Task: estimate the r2SCAN with HSE06 band edges result for a Zr substitutional on Sc in K4Er3ScO8 in R-3m, rhombohedral (under the most favorable growth conditions for the defect) (remark: further charges may be stable).
Answer: formation energy in the +1 charge state with the Fermi level at the valence band maximum -3.98 eV and formation energy in the 0 charge state with the Fermi level at the valence band maximum 0.65 eV

Task: estimate the r2SCAN with HSE06 band edges result for a S substitutional on Cl in ErMoO4Cl in C2/m, monoclinic (under the most favorable growth conditions for the defect).
Answer: formation energy in the +3 charge state with the Fermi level at the valence band maximum -1.46 eV, formation energy in the 0 charge state with the Fermi level at the valence band maximum 2.05 eV and formation energy in the -1 charge state with the Fermi level at the valence band maximum 4.54 eV

Q: What does r2SCAN with HSE06 band edges give for antisite Bi on the Sr sublattice in SrBiO2Br in Cmcm, orthorhombic (under the most favorable growth conditions for the defect) (remark: further charges may be stable)?
A: The formation energy in the +1 charge state with the Fermi level at the valence band maximum is -2.54 eV.

Q: What does r2SCAN with HSE06 band edges give for a S substitutional on Cl in Ca(OH)Cl in P6_3mc, hexagonal (under the most favorable growth conditions for the defect) (remark: further charges may be stable)?
A: The formation energy in the 0 charge state with the Fermi level at the valence band maximum is 1.92 eV and the formation energy in the -1 charge state with the Fermi level at the valence band maximum is 4.56 eV.

Task: estimate the r2SCAN with HSE06 band edges result for a Cl substitutional on O in Sr2GeO4 in P2_1/c, monoclinic (Wyckoff position 4e (0.14, 0.17, 0.14), at the chemical potential limit most favorable to the defect).
Answer: formation energy in the +1 charge state with the Fermi level at the valence band maximum -1.51 eV and formation energy in the -1 charge state with the Fermi level at the valence band maximum 7.20 eV

Q: What does r2SCAN with HSE06 band edges give for a native O interstitial in MgSn2O3 in Pnma, orthorhombic (under the most favorable growth conditions for the defect) (remark: further charges may be stable)?
A: The formation energy in the 0 charge state with the Fermi level at the valence band maximum is 0.87 eV and the formation energy in the -2 charge state with the Fermi level at the valence band maximum is 3.29 eV.

Task: estimate the r2SCAN+rVV10 with HSE06 band edges result for a Sb substitutional on Ge in CdIn2GeAs4 in I-42m, tetragonal (under the most favorable growth conditions for the defect).
Answer: formation energy in the +1 charge state with the Fermi level at the valence band maximum 0.19 eV and formation energy in the 0 charge state with the Fermi level at the valence band maximum 0.66 eV

Task: estimate the r2SCAN+rVV10 with HSE06 band edges result for a Sr substitutional on Rb in Rb2Pd3Se4 in Fddd, orthorhombic (under the most favorable growth conditions for the defect) (remark: further charges may be stable).
Answer: formation energy in the +1 charge state with the Fermi level at the valence band maximum 0.44 eV

Task: estimate the r2SCAN with HSE06 band edges result for antisite Zr on the Ba sublattice in BaZrO3 in R-3c, rhombohedral (under the most favorable growth conditions for the defect) (remark: further charges may be stable).
Answer: formation energy in the +2 charge state with the Fermi level at the valence band maximum -5.54 eV, formation energy in the +1 charge state with the Fermi level at the valence band maximum -1.82 eV and formation energy in the -2 charge state with the Fermi level at the valence band maximum 12.77 eV

Task: estimate the r2SCAN+rVV10 with HSE06 band edges result for Tm on Na's site in K3Na2SnP3 in Cmce (site 8d at 0.24 0 0, in the growth that favours it most).
Answer: formation energy in the +2 charge state with the Fermi level at the valence band maximum -0.71 eV, formation energy in the 0 charge state with the Fermi level at the valence band maximum 1.91 eV and formation energy in the -2 charge state with the Fermi level at the valence band maximum 5.93 eV

Q: What does r2SCAN with HSE06 band edges give for a Be substitutional on B in Ba8Al10O5(BO3)12 in P-1, triclinic (most favourable growth environment for this defect, position 2i, (x, y, z) = (0.32, 0.15, 0.09)) (remark: further charges may be stable)?
A: The formation energy in the +1 charge state with the Fermi level at the valence band maximum is 2.29 eV, the formation energy in the 0 charge state with the Fermi level at the valence band maximum is 1.81 eV and the formation energy in the -1 charge state with the Fermi level at the valence band maximum is 3.69 eV.

Task: estimate the r2SCAN with HSE06 band edges result for a missing As atom in Ga7AlAs8 in F-43m, cubic (Wyckoff position 16e (0.88, 0.88, 0.88), at the chemical potential limit most favorable to the defect) (remark: further charges may be stable).
Answer: formation energy in the +3 charge state with the Fermi level at the valence band maximum 2.02 eV, formation energy in the +2 charge state with the Fermi level at the valence band maximum 2.11 eV, formation energy in the +1 charge state with the Fermi level at the valence band maximum 2.09 eV, formation energy in the 0 charge state with the Fermi level at the valence band maximum 2.90 eV, formation energy in the -1 charge state with the Fermi level at the valence band maximum 3.61 eV and formation energy in the -2 charge state with the Fermi level at the valence band maximum 4.89 eV

Q: What does r2SCAN+rVV10 with HSE06 band edges give for N on Se's site in Cu2InGaTe2Se2 in C2 (in the growth that favours it most)?
A: The formation energy in the 0 charge state with the Fermi level at the valence band maximum is 2.59 eV and the formation energy in the -1 charge state with the Fermi level at the valence band maximum is 2.62 eV.

Task: estimate the r2SCAN with HSE06 band edges result for interstitial O in SnTe3O8 in Ia-3 (in the growth that favours it most).
Answer: formation energy in the +1 charge state with the Fermi level at the valence band maximum 0.91 eV, formation energy in the 0 charge state with the Fermi level at the valence band maximum 2.14 eV and formation energy in the -2 charge state with the Fermi level at the valence band maximum 7.02 eV

Task: estimate the r2SCAN with HSE06 band edges result for a Mg substitutional on Al in GaAlN2 in I-42d, tetragonal (under the most favorable growth conditions for the defect) (remark: further charges may be stable).
Answer: formation energy in the 0 charge state with the Fermi level at the valence band maximum 2.31 eV and formation energy in the -1 charge state with the Fermi level at the valence band maximum 3.15 eV

Q: What does r2SCAN with HSE06 band edges give for a N substitutional on S in cubic ZrOS (under the most favorable growth conditions for the defect)?
A: The formation energy in the +1 charge state with the Fermi level at the valence band maximum is 2.04 eV, the formation energy in the 0 charge state with the Fermi level at the valence band maximum is 3.22 eV and the formation energy in the -1 charge state with the Fermi level at the valence band maximum is 4.04 eV.

Q: What does r2SCAN with HSE06 band edges give for a N substitutional on Sn in BaGaSnH in P3m1, trigonal (in equilibrium with the host's decomposition products)?
A: The formation energy in the +1 charge state with the Fermi level at the valence band maximum is 2.79 eV, the formation energy in the 0 charge state with the Fermi level at the valence band maximum is 3.31 eV and the formation energy in the -1 charge state with the Fermi level at the valence band maximum is 3.84 eV.

Q: What does r2SCAN+rVV10 with HSE06 band edges give for a native S interstitial in Sb8Se3S9 in P-1, triclinic (under the most favorable growth conditions for the defect) (remark: further charges may be stable)?
A: The formation energy in the +4 charge state with the Fermi level at the valence band maximum is -0.84 eV, the formation energy in the +3 charge state with the Fermi level at the valence band maximum is -0.38 eV, the formation energy in the 0 charge state with the Fermi level at the valence band maximum is 0.84 eV and the formation energy in the -1 charge state with the Fermi level at the valence band maximum is 2.73 eV.

Q: What does r2SCAN with HSE06 band edges give for a missing P atom in pyrite-type PtP2 (under the most favorable growth conditions for the defect)?
A: The formation energy in the +2 charge state with the Fermi level at the valence band maximum is 2.83 eV, the formation energy in the +1 charge state with the Fermi level at the valence band maximum is 2.34 eV, the formation energy in the 0 charge state with the Fermi level at the valence band maximum is 2.90 eV, the formation energy in the -1 charge state with the Fermi level at the valence band maximum is 3.78 eV, the formation energy in the -2 charge state with the Fermi level at the valence band maximum is 4.97 eV and the formation energy in the -3 charge state with the Fermi level at the valence band maximum is 6.41 eV.

Q: What does r2SCAN with HSE06 band edges give for N on O's site in ZnGaON in Pca21 (in equilibrium with the phases into which the crystal would decompose)?
A: The formation energy in the +1 charge state with the Fermi level at the valence band maximum is 2.16 eV, the formation energy in the 0 charge state with the Fermi level at the valence band maximum is 2.05 eV and the formation energy in the -1 charge state with the Fermi level at the valence band maximum is 3.11 eV.

Task: estimate the r2SCAN with HSE06 band edges result for H at an interstitial site in Cu2CdSnSe2S2 in C2, monoclinic (under the most favorable growth conditions for the defect).
Answer: formation energy in the +1 charge state with the Fermi level at the valence band maximum 0.89 eV, formation energy in the 0 charge state with the Fermi level at the valence band maximum 1.74 eV and formation energy in the -1 charge state with the Fermi level at the valence band maximum 2.79 eV

Q: What does r2SCAN with HSE06 band edges give for a missing O atom in Ga4SnO7 in Pmn2_1, orthorhombic (Wyckoff position 4b at (0.14, 0.18, 0.65), most favourable chemical potential limit for the defect) (remark: further charges may be stable)?
A: The formation energy in the +2 charge state with the Fermi level at the valence band maximum is -2.67 eV and the formation energy in the 0 charge state with the Fermi level at the valence band maximum is 0.45 eV.

Q: What does r2SCAN with HSE06 band edges give for a missing O atom in monoclinic ZrO2 in P2_1/c, monoclinic (Wyckoff position 4e (0.43, 0.17, 0.66), at the chemical potential limit most favorable to the defect) (remark: further charges may be stable)?
A: The formation energy in the +2 charge state with the Fermi level at the valence band maximum is -6.51 eV, the formation energy in the +1 charge state with the Fermi level at the valence band maximum is -2.96 eV and the formation energy in the 0 charge state with the Fermi level at the valence band maximum is 1.12 eV.

Task: estimate the r2SCAN with HSE06 band edges result for a N substitutional on O in Ba2LaBiO6 in C2/m, monoclinic (lattice site 8j, frac. coords. 0.04 0.26 0.31, grown under conditions where the defect forms most readily).
Answer: formation energy in the +1 charge state with the Fermi level at the valence band maximum 2.67 eV, formation energy in the 0 charge state with the Fermi level at the valence band maximum 4.32 eV and formation energy in the -1 charge state with the Fermi level at the valence band maximum 6.37 eV

Q: What does r2SCAN with HSE06 band edges give for an O substitutional on N in Ga27As26N in P1, triclinic (under the most favorable growth conditions for the defect)?
A: The formation energy in the +1 charge state with the Fermi level at the valence band maximum is 0.16 eV and the formation energy in the -1 charge state with the Fermi level at the valence band maximum is 1.77 eV.

Task: estimate the r2SCAN with HSE06 band edges result for a N substitutional on S in Cu2GaBS4 in I-4, tetragonal (under the most favorable growth conditions for the defect) (remark: further charges may be stable).
Answer: formation energy in the 0 charge state with the Fermi level at the valence band maximum 3.47 eV and formation energy in the -1 charge state with the Fermi level at the valence band maximum 3.97 eV

Q: What does r2SCAN with HSE06 band edges give for a native Ge interstitial in orthorhombic MgGeN2 in Pna2_1, orthorhombic (under the most favorable growth conditions for the defect)?
A: The formation energy in the +2 charge state with the Fermi level at the valence band maximum is 2.15 eV, the formation energy in the +1 charge state with the Fermi level at the valence band maximum is 5.19 eV, the formation energy in the 0 charge state with the Fermi level at the valence band maximum is 7.94 eV and the formation energy in the -1 charge state with the Fermi level at the valence band maximum is 11.11 eV.

Task: estimate the r2SCAN with HSE06 band edges result for H at an interstitial site in HgP2 in P4_32_12, tetragonal (under the most favorable growth conditions for the defect).
Answer: formation energy in the +1 charge state with the Fermi level at the valence band maximum 0.48 eV, formation energy in the 0 charge state with the Fermi level at the valence band maximum 2.22 eV and formation energy in the -1 charge state with the Fermi level at the valence band maximum 2.85 eV

Task: estimate the r2SCAN with HSE06 band edges result for Zn on Mg's site in rock-salt MgSe in Fm-3m (in the growth that favours it most).
Answer: formation energy in the +1 charge state with the Fermi level at the valence band maximum 0.70 eV, formation energy in the 0 charge state with the Fermi level at the valence band maximum 0.77 eV, formation energy in the -1 charge state with the Fermi level at the valence band maximum 3.69 eV and formation energy in the -2 charge state with the Fermi level at the valence band maximum 7.00 eV

Q: What does r2SCAN+rVV10 with HSE06 band edges give for interstitial H in Sn2TeS3 in C2/m (in the growth that favours it most)?
A: The formation energy in the +1 charge state with the Fermi level at the valence band maximum is 0.21 eV, the formation energy in the 0 charge state with the Fermi level at the valence band maximum is 1.24 eV and the formation energy in the -1 charge state with the Fermi level at the valence band maximum is 2.80 eV.

Q: What does r2SCAN with HSE06 band edges give for a missing Ca atom in SrCaF4 in R-3m, rhombohedral (under the most favorable growth conditions for the defect) (remark: further charges may be stable)?
A: The formation energy in the 0 charge state with the Fermi level at the valence band maximum is 4.26 eV, the formation energy in the -1 charge state with the Fermi level at the valence band maximum is 4.45 eV and the formation energy in the -2 charge state with the Fermi level at the valence band maximum is 7.99 eV.

Q: What does r2SCAN with HSE06 band edges give for Sm on In's site in In3AlO6 in R-3 (in the growth that favours it most)?
A: The formation energy in the 0 charge state with the Fermi level at the valence band maximum is 0.92 eV.